1. Li4TaCo3O8 (space group R-3m): vdW-DF2 (remark: another spin order may be lower) magnetic moment 9.99 μB/formula unit
2. rock salt uranium(II) oxide: HSEsol magnetic moment 2.17 μB/formula unit
3. Fe₃Se₅Ta (space group P3m1, trigonal): r2SCAN+rVV10 magnetic moment 0.74 μB/formula unit
4. C₇Sc₂Ti₆ (space group C2/m, monoclinic): r2SCAN meta-GGA (remark: the magnetic order is undecided) magnetic moment 0.90 μB/formula unit
5. MgZnF4 (space group I-4m2): r2SCAN meta-GGA magnetic moment 0.00 μB/formula unit
6. Cr₂₀O₂₉S (space group C2, monoclinic): r2SCAN+U magnetic moment 0.00 μB/formula unit
7. Ba3Ta3O10 (space group C2/m): r2SCAN meta-GGA magnetic moment 0.00 μB/formula unit
8. AlIO₆Pb (space group P312, trigonal): r2SCAN+rVV10 magnetic moment 0.00 μB/formula unit
9. Co₄PrTh (space group Pmmm, orthorhombic): r2SCAN meta-GGA (remark: 4f moments left out) magnetic moment 0.00 μB/formula unit
10. AlC₂Lu₇ (space group Fm3̄m, cubic): r2SCAN meta-GGA magnetic moment 3.59 μB/formula unit
11. Ni3Fe4Cu (space group Cmmm): WC (remark: another spin order may be lower) magnetic moment 12.53 μB/formula unit
12. As₂BK₃ (space group C2/c, monoclinic): r2SCAN+rVV10 magnetic moment 0.00 μB/formula unit
13. K₂PdSe₂ (space group Immm, orthorhombic): optB86b-vdW magnetic moment 0.00 μB/formula unit
14. NiAs-type chromium monoantimonide (space group P6₃/mmc, hexagonal): DFT (PBEsol) (remark: other calculations of this phase find no net moment) magnetic moment 2.61 μB/formula unit
15. KPt₂S₃ (space group P3̄m1, trigonal): r2SCAN+rVV10 magnetic moment 0.00 μB/formula unit
16. FeMoSi (space group Pnma, orthorhombic): r2SCAN+rVV10 magnetic moment 0.00 μB/formula unit
17. As₂Ca₄Pd (space group Cmmm, orthorhombic): r2SCAN+rVV10 magnetic moment 0.00 μB/formula unit
18. C6H16CoN10O8 (space group P-1): optPBE-vdW magnetic moment 3.00 μB/formula unit
19. Be12SiB6 (space group Pmm2): r2SCAN meta-GGA magnetic moment 0.00 μB/formula unit
20. Fe₂HfO₄ (space group Fd3̄m, cubic): DFT (PBEsol) (remark: another spin order may be lower) magnetic moment 8.00 μB/formula unit
21. GeNiO₆Te (space group P3̄1c, trigonal): r2SCAN+U magnetic moment 0.00 μB/formula unit
22. Co₃CuV₂ (space group Amm2, orthorhombic): DFT (PBEsol) (remark: another spin order may be lower) magnetic moment 1.09 μB/formula unit
23. HNi₂Pd₂ (space group P4/mmm, tetragonal): DFT (PBEsol) magnetic moment 1.59 μB/formula unit
24. La₃Pt₅ (space group P6̄2m, hexagonal): r2SCAN meta-GGA magnetic moment 0.00 μB/formula unit